Calculated properties

We ran LDA on NaBeAs (P6̄m2) and found that its conventional cell volume (Z = 1) is 54.13 Å³.
We ran PBEsol on LuAl2N3 (Imm2) and found that its conventional cell volume is 146.4 Å³ and its number of formula units Z is 2.